formula & space group & case & functional & first bright exciton energy E$_X$ [eV] \\
\hline
BaNiO₃ (barium nickelate) & P6₃mc & +2% biaxial strain in (101̄0), no Poisson relaxation & HSE06+BSE & 2.639 \\